Calculated properties

Mg17Al11Si in Cm by r²SCAN => plasma frequency ωp 3.87 eV, rms band velocity at the Fermi level 6.19 ×10⁵ m/s, ρλ 22.7 ×10⁻¹⁶ Ω m², smallest principal plasma frequency 3.80 eV, plasma frequency along the direction where it is highest 3.93 eV, electrical resistivity times electron mean free path (ρ·λ) for transport along the best axis 21.7 ×10⁻¹⁶ Ω m²
O substituting for P at the Au(001)/InP(001) interface, areal density 1.43 × 10¹⁴ cm⁻² by r²SCAN (remark: an idealized interface; this method failed its lab check on Si and Ge) => n-type Schottky barrier ΦBn 0.18 eV, φB,p 0.85 eV
Co6O5F7 in P1 by r2SCAN+U => energy above the convex hull 134 meV atom⁻¹, theoretical density 5.01 g/cm^3
Nb4AuIn in Cmmm by PBEsol with spin–orbit coupling => ħω_p 4.9 eV, rms Fermi velocity 0.52 ×10⁶ m/s, electronic density of states N(EF) for both spin directions 0.60 per eV per atom, λe-ph 0.44, transport electron-phonon coupling constant 0.45, λtr-weighted median phonon energy 20 meV
Fe2BeAl3 in Fd-3m by r²SCAN => shear elastic modulus 78 GPa, Young's modulus 192 GPa
SrTiPd2Bi2 in I-42d, (101) surface by r²SCAN => specific surface energy 0.78 J m⁻²
CaLaPdAu in Amm2 by r²SCAN => average QTAIM atomic volume of Ca 14.6 Å³, average QTAIM atomic volume of La 23.8 Å³, average QTAIM atomic volume of Pd 30.1 Å³, average QTAIM atomic volume of Au 33.4 Å³
CsW2O6 in I4_1/amd by r²SCAN => Curie point Tc 228 K, mean-field critical temperature 335 K, Weiss temperature θW 335 K, energy span of the magnon dispersion 499 meV
AlWO4 in Cmmm by HSE => theoretical bandgap 1.76 eV
PdCu3Zn2 in C2/m by r²SCAN => theoretical density 9.33 g/cm^3, formation energy with respect to competing phases 45 meV atom⁻¹, atomisation energy per atom 3.33 eV per atom, density of states at the Fermi level 0.30 per eV per atom
MgMnPd14 in P4/mmm by r2SCAN with spin–orbit coupling => spin contribution to the magnetization 0.36 T
non-crystalline Te-Si (33 at.% Si, balance Te) by r2SCAN+rVV10 (remark: a learned potential made the glass) => harmonic specific heat at 500 K 0.255 J g⁻¹ K⁻¹, harmonic specific heat at 600 K 0.258 J g⁻¹ K⁻¹
SrNi6Ga12 in R-3m by r²SCAN => plasma frequency ωp 2.07 eV, rms band velocity at the Fermi level 3.22 ×10⁵ m/s, ρλ 40.6 ×10⁻¹⁶ Ω m², smallest principal plasma frequency 2.02 eV, plasma frequency along the direction where it is highest 2.15 eV, electrical resistivity times electron mean free path (ρ·λ) for transport along the best axis 37.9 ×10⁻¹⁶ Ω m²
Te2SO7 in Pmn2_1 by r2SCAN+rVV10 => energy above the convex hull 16 meV atom⁻¹, atomisation energy per atom 4.05 eV per atom, theoretical density 4.85 g/cm^3, spin-orbit-corrected formation energy per atom -1.238 eV per atom; vs lab value: density = 4.61 g/cm³ (calculated from X-ray cell)
LiAlS2 in P-4m2 by GGA-PBEsol (remark: doubtful) => me* 0.49 m_e
hexagonal perovskite Ba3LaRu2O9 by r²SCAN => energy above the convex hull 0.0 meV atom⁻¹, atomisation energy per atom 5.67 eV per atom, theoretical density 6.40 g/cm^3
ZnWN2 in P6_3/mmc by r2SCAN with spin–orbit coupling (remark: The undoped crystal's own electrons and holes change the coefficient by 10 μV/K or more up to 10¹⁸ per cm³ at 600 K and up to 10¹⁹ at 900 K, and the second set's often at heavier doping and lower temperature too. Those values, of which some even have their sign reversed, hang on the gap, and on giving electrons and holes the same relaxation time. r2SCAN usually makes a gap too narrow. HSE06 gives these bands a gap of 0.95 eV) => intrinsic carrier conc. (T = 300 K) 2.1e+15 cm^-3, intrinsic carrier conc. (T = 600 K) 6.9e+17 cm^-3, intrinsic carrier conc. (T = 900 K) 6.2e+18 cm^-3
Y3PtAu2 in P4/mmm by r²SCAN => lightness (L*) 67, a* coordinate in CIELAB color space 12, b* (CIELAB color) 10, chroma (C*ab) 16
La4MgW8O27 in P-3c1 by r²SCAN => heat of formation -2.71 eV per atom
SrYAuTe3 in Pnma by r2SCAN+rVV10 => me* 0.62 m_e
RhPt6Sb in P4/mmm by r²SCAN => orbital-resolved DOS at EF for Rh 4d (eV⁻¹ per Rh atom) 1.98, orbital-resolved DOS at EF for Pt 5d (eV⁻¹ per Pt atom) 0.87, orbital-resolved DOS at EF for Sb 5s (eV⁻¹ per Sb atom) 0.17, orbital-resolved DOS at EF for Sb 5p (eV⁻¹ per Sb atom) 0.24
Nb3In/H-terminated diamond(100) Schottky contact by r2SCAN with HSE06 band edges (remark: this method failed its lab check) => electron Schottky barrier 4.89 eV, hole Schottky barrier 0.41 eV
Rb3Ca2PaSe6 in C2/m by r2SCAN+rVV10 shifted to the HSE06 gap => long-wavelength limit of the optical refractive index n∞ 2.16, high-frequency relative permittivity 4.68, n(589 nm) 2.29, double refraction at long wavelengths 0.065, double refraction for 589 nm light 0.091, Abbe value 11
AlTiPt6 in P4/mmm by HSE => heat of formation -0.95 eV per atom